{"formula": "BaErFe4O7", "sg": "C2", "xc": "r2SCAN", "Curie–Weiss temperature excluding 4f moments [K]": -138}